Computed values

tetragonal V3PdCu [I4mm, tetragonal], (110) surface plane, 4.2 Å slab / optPBE-vdW (remark: doubtful: it includes the strain energy of another functional's geometry) / surface energy 2.06 J/m2
enstatite (MgSiO3), (011) surface plane / r2SCAN meta-GGA / surface energy 1.36 J/m2
cubic PdSbF6 [Fm-3m, cubic], (001) surface plane, 8.3 Å slab / r²SCAN+SOC / surface energy 0.11 J/m2
monoclinic CsNaZn3O4 [Cm, monoclinic], (201) surface plane / r2SCAN meta-GGA / surface energy 0.52 J/m2
Ag4SiSe4 [Cm], (010) surface, 8.8 Å film / DFT (PBEsol) / surface energy 0.22 J/m2
hexagonal NbFeSn [P-62m, hexagonal], (10-11) surface plane / r2SCAN meta-GGA / surface energy 1.46 J/m2
cubic HfMoZn4 [F-43m, cubic], (100) surface plane / r2SCAN meta-GGA / surface energy 2.02 J/m2
orthorhombic TlBiO3 [Pca2_1, orthorhombic], (100) surface plane / r²SCAN+rVV10 (remark: perhaps lowered by a distortion) / surface energy 0.73 J/m2
HfZrTaW3 [R3m], (10-11) surface / r2SCAN meta-GGA / surface energy 3.00 J/m2
Os2B [P63/mmc], (20-23) surface / r2SCAN meta-GGA / surface energy 3.46 J/m2
triclinic (NH4)3RbSn4Cl8F4 [P1, triclinic], (110) surface plane / r2SCAN meta-GGA / surface energy 0.12 J/m2
hexagonal Mo2GeC [P6_3/mmc, hexagonal], (10-13) surface plane / r2SCAN meta-GGA / surface energy 1.63 J/m2
TaRh4Al5 [P4/mmm], (110) surface, 8.3 Å film / HSE06 hybrid DFT (remark: doubtful: it includes the strain energy of another functional's geometry) / surface energy 2.11 J/m2
MgHgZn2Te4 [I-42m], (102) surface / r²SCAN+rVV10 / surface energy 0.39 J/m2
rhombohedral NaMgScSe3 [R3m, rhombohedral], (11-20) surface plane / r2SCAN meta-GGA / surface energy 0.63 J/m2
Cu2Te3 [C2/m], (112) surface / r²SCAN+rVV10 / surface energy 0.39 J/m2
alpha-BiTaO4, (101) surface plane / r2SCAN meta-GGA / surface energy 0.84 J/m2
orthorhombic Cd3SiAs6 [Pnn2, orthorhombic], (031) surface plane / r²SCAN+rVV10 (remark: may be polar) / surface energy 0.63 J/m2
cubic ZrCu4Ag [F-43m, cubic], (110) surface plane, terminated by a half-occupied layer of Cu over ZrCu2Ag / r2SCAN meta-GGA / surface energy 1.90 J/m2
CsBrF6 [R-3], (11-20) surface, ending in F over F and F / r2SCAN meta-GGA / surface energy 0.09 J/m2
monoclinic AuIn3O6 [C2/m, monoclinic], (001) surface plane / r2SCAN meta-GGA (remark: may be polar) / surface energy 0.83 J/m2
tetragonal La5Ag3 [I4/mcm, tetragonal], (114) surface plane / r2SCAN meta-GGA / surface energy 0.83 J/m2
orthorhombic GeSiCSn [Pmm2, orthorhombic], (010) surface plane, 9.4 Å slab / BEEF-vdW (remark: doubtful: it includes the strain energy of another functional's geometry) / surface energy 1.02 J/m2
orthorhombic TlFeBr3 [Pnma, orthorhombic], (001) surface plane, 22.6 Å slab / optPBE-vdW (remark: doubtful: it includes the strain energy of another functional's geometry) / surface energy 0.24 J/m2
CaY2Te3 [P-3m1], (11-20) surface, 4.4 Å film / SevenNet-0 (machine-learned potential) / surface energy 0.36 J/m2
orthorhombic La3GeS2 [Immm, orthorhombic], (001) surface plane, 12.5 Å slab / PET-OMat-S (machine-learned potential) / surface energy 0.72 J/m2
tetragonal TmPt2Cu [P4/mmm, tetragonal], (100) surface plane / r2SCAN meta-GGA / surface energy 1.77 J/m2
orthorhombic Ce4N3F [Cmmm, orthorhombic], (110) surface plane / r2SCAN meta-GGA / surface energy 1.18 J/m2
MgCoO3 [R-3], (0001) surface, 18.0 Å film / PET-OMat-S (machine-learned potential) / surface energy 0.81 J/m2
orthorhombic Sc5Si2Bi2 [Cmce, orthorhombic], (100) surface plane / r²SCAN+rVV10 / surface energy 0.77 J/m2
cubic SrLaAgIn [F-43m, cubic], (110) surface plane, 8.2 Å slab / HSE06 hybrid DFT (remark: doubtful: it includes the strain energy of another functional's geometry) / surface energy 0.66 J/m2
In5Te [P-3m1], (01-11) surface / r²SCAN+rVV10 / surface energy 0.49 J/m2